{"formula": "In1 Mg5 Sc4", "sg": "C2/m, no. 12", "xc": "DFT-r2SCAN", "cell volume V [Å³]": 454.4, "number of formula units Z": 2, "volume per atom [Å³]": 22.72}
{"formula": "Cs1 F6 Sn1 Tl1", "sg": "P3m1, no. 156", "xc": "DFT (LDA)", "remark": "doubtful: it relaxed to a cell whose proportions differ from the given one's by over 8%", "cell volume V [Å³]": 149.3, "number of formula units Z": 1, "volume per atom [Å³]": 16.59}
{"formula": "Ag7 Al1", "sg": "Fm-3m, no. 225", "xc": "DFT-r2SCAN", "cell volume V (Z = 4) [Å³]": 543.4}
{"formula": "Na2Mn3O7", "sg": "P-1", "xc": "r²SCAN+U", "cell volume V (24 atoms) [Å³]": 274.6}
{"formula": "S3 Se3 Sn4", "sg": "P2/m, no. 10", "xc": "r²SCAN+rVV10", "cell volume V [Å³]": 245.7, "number of atoms in the cell": 10}
{"formula": "Ag9 Ni1 Ta2", "sg": "P4/mmm, no. 123", "xc": "DFT-PBEsol", "cell volume V (12 atoms) [Å³]": 197.5}
{"formula": "Al1 B5 N6", "sg": "P3m1, no. 156", "xc": "PBE+D3(BJ)", "cell volume V [Å³]": 124.1, "number of formula units Z": 1, "volume per atom [Å³]": 10.35}
{"formula": "Y4ZrSb5", "sg": "I4/mmm", "xc": "r²SCAN+rVV10", "cell volume V (20 atoms) [Å³]": 567.8}
{"formula": "BeRh2O4", "sg": "Fd-3m", "xc": "DFT-r2SCAN", "cell volume V [Å³]": 535.4, "number of formula units Z": 8}
{"formula": "Li7 Na1 O4", "sg": "R-3m, no. 166", "xc": "DFT-r2SCAN", "cell volume V (hexagonal axes) [Å³]": 634.3, "number of atoms in the cell": 72}
{"formula": "Al5 Ni2 Rh5 Ti2", "sg": "P4mm, no. 99", "xc": "SevenNet-l3i5 (machine-learned potential)", "cell volume V (14 atoms) [Å³]": 190.7, "volume per atom [Å³]": 13.62}
{"formula": "Mg1 Ti2 Zr1", "sg": "P4mm, no. 99", "xc": "DFT-PBEsol", "cell volume V (4 atoms) [Å³]": 77.40}
{"formula": "Pd2 Sn3", "sg": "P63/mmc, no. 194", "xc": "r²SCAN+SOC", "cell volume V [Å³]": 215.0, "number of atoms in the cell": 10}
{"formula": "Fe1 Mn1 Si4", "sg": "P4/mmm, no. 123", "xc": "MACE-MPA-0 (machine-learned potential)", "cell volume V (6 atoms) [Å³]": 77.16}
{"formula": "SrCaCr2O8", "sg": "I-4m2", "xc": "DFT-r2SCAN", "cell volume V [Å³]": 349.2, "number of formula units Z": 2, "volume per atom [Å³]": 14.55}
{"formula": "Ca1 Ga2 Ni1", "sg": "Cmcm, no. 63", "xc": "DFT-PBEsol", "cell volume V (16 atoms) [Å³]": 279.8}